Computed values

r²SCAN predicts that Tc2P3 (C2/m) has a unit-cell volume of 286.8 Å³, a number of atoms in the cell of 20 and a volume per atom of 14.34 Å³. GGA-PBEsol gives Al5Ga3As4Sb4 (Pm) a cell volume V of 415.1 Å³ and a number of atoms in the cell of 16. r²SCAN gives AuC58K7 (P2/m) a unit cell volume (Z = 1) of 865.9 Å³. GGA-PBEsol predicts that β-Ga2Se3 (Cc) has a volume of the conventional unit cell (20 atoms) of 489.4 Å³. r²SCAN predicts that HfSiTi (P4/nmm) has a unit-cell volume (Z = 2) of 102.6 Å³. GGA-PBEsol predicts that Ru2Co (P-6m2) has a unit-cell volume of 74.47 Å³ and a number of atoms in the cell of 6. r²SCAN gives AsCsK2 (Fm-3m) a conventional cell volume of 567.0 Å³, a number of atoms in the cell of 16 and a volume per atom of 35.44 Å³. GGA-PBEsol predicts that OTi3 (R-3c) has a volume of the unit cell (hexagonal axes) of 318.2 Å³ and a number of formula units Z of 6.